LAK gives a two-dimensional crystal of Bi2Te3 (remark: without LO-TO splitting) a highest Γ-point phonon frequency of 140 cm⁻¹.
PW91 gives TaMoS4 (space group Cm, No. 8) a calculated band gap of 0.0 eV.
r2SCAN+rVV10 predicts that Tl2GeTe5 (space group P4/mbm, No. 127) has a net magnetic moment μ of 0.0 μB per atom.
DFT-LDA predicts that Ga3AlSb4 (space group R3m) (remark: doubtful: the gap is so narrow that the bands may be inverted) has an orientationally averaged effective hole mass (harmonic average) of 0.047 m₀.
r2SCAN+rVV10 predicts that Li5InO4 (space group C2/m, No. 12) has a net magnetic moment μ of 0.0 μB per atom.
r2SCAN meta-GGA predicts that Sc3MgH6 (space group P-3m1, No. 164) has a V/N of 10 Å³/atom.
DFT (PBEsol) predicts that a (111)-cut slab of NiAs2 (t ≈ 10 Å, outermost As atoms replaced with P) has a WF of 5.1 eV.
Tersoff (force field) predicts that Si3C5 (space group P-43m) (-2.25% biaxial strain in the (001) plane) has a lowest q = 0 optical phonon frequency ν_opt (minus sign if imaginary) of 723.8 cm⁻¹.